CaLa2NSb (P4/mmm)
functional: r²SCAN+rVV10
convex hull distance ΔE_hull: 70 meV atom⁻¹
cohesive energy (E_coh): 4.90 eV atom⁻¹
D(EF): 0.62 per eV per atom
γ_bare: 7.30 mJ/(mol K²)
ρ: 6.05 g/cm³
formation energy per atom including spin-orbit coupling: -1.242 eV atom⁻¹

Au2BiCa2 (P4/mbm)
functional: r²SCAN+rVV10
convex hull distance ΔE_hull: 41 meV atom⁻¹
cohesive energy (E_coh): 3.72 eV atom⁻¹
D(EF): 0.31 per eV per atom
γ_bare: 3.70 mJ/(mol K²)
ρ: 9.24 g/cm³
formation energy per atom including spin-orbit coupling: -0.789 eV atom⁻¹

C6H15BrN3NaO3 (P31c)
functional: r²SCAN+rVV10
constant-volume heat capacity at 50 K: 52 J/(mol K)
constant-volume heat capacity at 100 K: 113 J/(mol K)
constant-volume heat capacity at 200 K: 200 J/(mol K)
constant-volume heat capacity at 298 K: 273 J/(mol K)
constant-volume heat capacity at 600 K: 438 J/(mol K)
constant-volume heat capacity at 1000 K: 548 J/(mol K)

BiGa2Pt2 (I4/mmm)
functional: DFT (r2SCAN)
convex hull distance ΔE_hull: 114 meV atom⁻¹
cohesive energy (E_coh): 4.32 eV atom⁻¹
D(EF): 0.41 per eV per atom
γ_bare: 4.85 mJ/(mol K²)
ρ: 13.16 g/cm³
formation energy per atom including spin-orbit coupling: -0.399 eV atom⁻¹